With r²SCAN+rVV10, we obtain for KOH·4H2O (P21/c) an elastic constant (C11) of 24.2 GPa, an elastic constant (C12) of 15.1 GPa, an elastic constant (C13) of 18.3 GPa, an elastic constant (C22) of 27.3 GPa, an elastic constant (C23) of 20.2 GPa and an elastic constant (C33) of 42.4 GPa.